Simulation summary

rigid-ion Morse (force field) predicts that monoclinic GeSiO4 in No. 7 (remark: doubtful) has a unit cell volume of 218.1 Å³ and a number of formula units Z of 2. rVV10 gives trigonal SnCdTe2 in No. 156 a unit cell volume of 304.0 Å³ and a number of formula units Z of 2. WC predicts that orthorhombic Ta2NbSi in No. 40 has a cell volume of 261.9 Å³ and a number of atoms in the cell of 16. PET-OMat-S (machine-learned potential) gives monoclinic Ge5As in No. 12 a unit cell volume of 239.9 Å³ and a number of formula units Z of 2. PET-MAD-S 1.6 (machine-learned potential) predicts that cubic PbPo in No. 216 has a cell volume of 399.7 Å³ and a number of atoms in the cell of 8. r2SCAN+rVV10 gives tetragonal Ba9In4 in No. 87 a volume of the conventional unit cell of 1160 Å³ and a number of atoms in the cell of 26. r2SCAN+rVV10 gives Sr3YbI8 in Cm a volume of the conventional unit cell (Z = 2) of 995.8 Å³ and a volume per atom of 41.49 Å³. HSE06+D3(BJ) gives trigonal TiSn3S6Te2 in No. 156 a unit cell volume (Z = 1) of 272.6 Å³. MACE-MPA-0 (machine-learned potential) gives hexagonal Ti2Cr2AlN3 in No. 186 a conventional cell volume of 166.7 Å³ and a number of formula units Z of 2. DFT-r2SCAN predicts that hexagonal PbBi in No. 187 has a conventional cell volume (Z = 1) of 62.62 Å³ and a volume per atom of 31.31 Å³. DFT-PBEsol gives hexagonal BaCdOS in No. 186 a cell volume V of 185.2 Å³ and a number of atoms in the cell of 8. PET-MAD-S 1.6 (machine-learned potential) predicts that Ba2Au6In in Fm-3m has a cell volume V of 907.1 Å³ and a number of formula units Z of 4. MACE-MPA-0 (machine-learned potential) predicts that cubic Ti4O in No. 221 has a unit cell volume of 69.22 Å³ and a number of atoms in the cell of 5. r2SCAN+rVV10 predicts that monoclinic NiAlF6 in No. 12 has a unit-cell volume (16 atoms) of 171.7 Å³. DFT-r2SCAN gives fcc Na a volume of the unit cell of 151.0 Å³, a number of atoms in the cell of 4 and a volume per atom of 37.76 Å³. optB88-vdW gives CdI2-type SiS2 a cell volume V of 55.24 Å³, a number of atoms in the cell of 3 and a volume per atom of 18.41 Å³. r2SCAN+rVV10 gives FrHCl6 in C2/m a unit cell volume of 449.4 Å³, a number of formula units Z of 2 and a volume per atom of 28.09 Å³. MACE-MPA-0 (machine-learned potential) gives CuPt-type InGaAs2 a unit cell volume (hexagonal axes, 12 atoms) of 321.9 Å³. r2SCAN+rVV10 gives monoclinic TiTaSe4 in No. 10 a cell volume V of 132.8 Å³ and a number of formula units Z of 1. PBEsol+SOC gives hexagonal MoO3 in No. 191 a conventional cell volume of 42.00 Å³ and a number of formula units Z of 1. DFT-PBEsol predicts that MoS2 in P42/mnm has a unit cell volume (Z = 2) of 107.5 Å³. r2SCAN+rVV10 predicts that trigonal HfSnS3Te in No. 156 has a cell volume (6 atoms) of 150.4 Å³. DFT-r2SCAN predicts that CoPd7 in I4/mmm has a unit cell volume (16 atoms) of 233.6 Å³. MACE-MPA-0 (machine-learned potential) gives cubic CoSe in No. 225 a unit cell volume of 125.3 Å³ and a number of formula units Z of 4.